Calculated properties

orthorhombic V3MnIr4 (Cmmm, no. 65) by PBEsol+DMFT -> Sommerfeld coefficient 45.264 mJ/(mol K²)
orthorhombic CoPd (Pmma, no. 51) by PBEsol+DMFT -> Sommerfeld coefficient 80.30 mJ/(mol K²)
orthorhombic CoPt2 (Cmcm, no. 63), (001) surface plane, 3.8 Å thick film by PBEsol+DMFT -> Sommerfeld coefficient 78.21 mJ/(mol K²)
Pd2Al (I4/mmm) by PBEsol+DMFT -> Sommerfeld coefficient 2.217 mJ/(mol K²)
tetragonal TaRu5Al4 (P4/mmm, no. 123) by PBEsol+DMFT -> Sommerfeld coefficient 17.40 mJ/(mol K²)
hexagonal NbAl (P63/mmc, no. 194) by PBEsol+DMFT -> Sommerfeld coefficient 3.180 mJ/(mol K²)
tetragonal Zr2PtCo3Si4 (P-4m2, no. 115) by PBEsol+DMFT -> Sommerfeld coefficient 13.92 mJ/(mol K²)
TiV3Co8 (P-4m2), on the lattice of TiV3Cr8 by PBEsol+DMFT -> Sommerfeld coefficient 111.54 mJ/(mol K²)
hexagonal Ti2AlN (P63/mmc, no. 194), strained +3.38% in shear between [0001] and [11-20] by PBEsol+DMFT -> Sommerfeld coefficient 5.508 mJ/(mol K²) [experiment: unstrained Ti2AlN (MAX phase, P63/mmc): Sommerfeld coefficient 5.92 mJ/(mol K²) (low-temperature heat capacity)]
tetragonal Lu2NiGa (P4/mmm, no. 123) by PBEsol+DMFT -> Sommerfeld coefficient 5.976 mJ/(mol K²)
tetragonal RhSn2 (I4/mcm, no. 140), biaxially strained by -1% in the (001) plane by PBEsol+DMFT -> Sommerfeld coefficient 2.952 mJ/(mol K²)
tetragonal Co4Ge (I4/m, no. 87) by PBEsol+DMFT -> Sommerfeld coefficient 47.940 mJ/(mol K²)
orthorhombic NiSi2P3 (Imm2, no. 44), -3% uniaxial strain parallel to [001] by PBEsol+DMFT -> Sommerfeld coefficient 4.656 mJ/(mol K²)
tetragonal tetrapalladium sulfide (Pd4S) (P-421c, no. 114) by PBEsol+DMFT -> Sommerfeld coefficient 5.985 mJ/(mol K²)
tetragonal MoPdCo2Ge2 (P4mm, no. 99) by PBEsol+DMFT -> Sommerfeld coefficient 13.914 mJ/(mol K²)
cubic Co7In (Fm-3m, no. 225) by PBEsol+DMFT -> Sommerfeld coefficient 149.52 mJ/(mol K²)
L12 Ni3Ge (Pm-3m, no. 221) by PBEsol+DMFT -> Sommerfeld coefficient 7.696 mJ/(mol K²)
cubic V2MoCr (Fm-3m, no. 225) by PBEsol+DMFT -> Sommerfeld coefficient 8.508 mJ/(mol K²)
orthorhombic Pd2Pt2Si (Cmmm, no. 65) by PBEsol+DMFT -> Sommerfeld coefficient 5.825 mJ/(mol K²)
orthorhombic IrNi6Ag (Fmmm, no. 69) by PBEsol+DMFT -> Sommerfeld coefficient 83.12 mJ/(mol K²)
CaRhO3 (Cmcm) by PBEsol+DMFT -> Sommerfeld coefficient 18.330 mJ/(mol K²)
Cr2MoVN4 (P-6m2) by PBEsol+DMFT -> Sommerfeld coefficient 15.264 mJ/(mol K²)
tetragonal Fe5Al4Si (P4/mmm, no. 123) by PBEsol+DMFT -> Sommerfeld coefficient 46.20 mJ/(mol K²)
GdPd4In (F-43m) by PBEsol+DMFT -> Sommerfeld coefficient 5.358 mJ/(mol K²)